Calculated properties

Formula, Symmetry, Method, Remark, Result
Cd5S3Te2, #119, rVV10, -, volume of the unit cell (20 atoms) 600.1 Å³
SnGeS4, #82, DFT-PBEsol, -, volume of the unit cell (12 atoms) 305.1 Å³
C7H7NS5, #14, r2SCAN+rVV10, -, unit cell volume 1066 Å³; number of formula units Z 4
Ir3Ge7-type Mo3Sb7, -, DFT-PBE, -, unit cell volume 902.0 Å³; number of atoms in the cell 40
CuScSeTe, #160, DFT-r2SCAN, -, "unit cell volume (hexagonal axes, 12 atoms) 324.7 Å³"
Co2TeO6, #136, r2SCAN+U, -, unit cell volume (18 atoms) 172.4 Å³
SrC2N2Se2, C2/c, DFT-r2SCAN, -, unit cell volume (Z = 4) 584.6 Å³
LiRu2P, #63, DFT-r2SCAN, -, volume of the conventional unit cell (Z = 4) 205.5 Å³
Ga2Al3As5, #8, DFT-HSE06, -, cell volume 458.9 Å³; number of atoms in the cell 20
Mg7ZnO8, #166, PET-OMat-S+D3(BJ) (machine-learned potential), -, "unit-cell volume (hexagonal axes, 48 atoms) 452.1 Å³"
LuSi2NbO8, #119, DFT-r2SCAN, -, conventional cell volume 260.2 Å³; number of atoms in the cell 24; volume per atom 10.84 Å³
Bi4Ir6O19, I23, DFT-r2SCAN, -, cell volume V (Z = 2) 727.9 Å³; volume per atom 12.55 Å³
Cs2MnAuSe4, #38, r2SCAN+rVV10, -, unit cell volume 654.6 Å³; number of atoms in the cell 16
trigonal Te, #152, DFT-PBEsol, -, unit cell volume 96.20 Å³; number of atoms in the cell 3; volume per atom 32.07 Å³
La2Cu4GaSn3, #115, DFT-r2SCAN, -, unit cell volume (10 atoms) 206.4 Å³
LiBF4, #82, DFT-r2SCAN, -, unit cell volume 176.4 Å³; number of formula units Z 2; volume per atom 14.70 Å³
Li2CdCrF7, Ima2, PBE+U, -, volume of the unit cell (Z = 4) 601.0 Å³; volume per atom 13.66 Å³
SrPr4Pt5, #63, r2SCAN+rVV10, -, cell volume V 980.8 Å³; number of atoms in the cell 40
CdZn7As8O28, #1, DFT-PBEsol, -, cell volume V 526.2 Å³; number of formula units Z 1
Sc4GeN3, #194, DFT-r2SCAN, -, unit cell volume 213.1 Å³; number of atoms in the cell 16
Si2GeSn, #115, DFT (LDA), -, volume of the unit cell (4 atoms) 93.73 Å³; volume per atom 23.43 Å³
Na2NiCuAl4Si2, I4/mmm, DFT-r2SCAN, -, unit-cell volume 340.6 Å³; number of formula units Z 2
MnCo2Al, #225, SevenNet-l3i5 (machine-learned potential), -, unit cell volume (16 atoms) 185.1 Å³
Sr2MnZnO2Se2, #8, DFT-PBEsol, -, conventional cell volume (Z = 2) 323.7 Å³; volume per atom 20.23 Å³
Sr2Zn2BiSbF2, #99, DFT-HSE06, -, unit cell volume 180.7 Å³; number of formula units Z 1
Mg2Sc2Cu3, #166, DFT-r2SCAN, -, unit cell volume (hexagonal axes) 371.8 Å³; number of formula units Z 3
Li2MgAg4Cd, #12, DFT-PBE, -, conventional cell volume (16 atoms) 283.5 Å³
YB6, Pm-3m, DFT-r2SCAN, -, unit-cell volume (Z = 1) 68.42 Å³; volume per atom 9.775 Å³
Cu5Hg2Ga, #69, DFT-HSE06, -, cell volume 466.6 Å³; number of formula units Z 4; volume per atom 14.58 Å³
In2PCl, P-6m2, rev-vdW-DF2, -, unit-cell volume 270.1 Å³; number of atoms in the cell 8
Cr5Ir, #123, DFT-r2SCAN, doubtful, unit cell volume (6 atoms) 79.41 Å³
ScSeCl, #59, rev-vdW-DF2, -, unit cell volume 147.5 Å³; number of formula units Z 2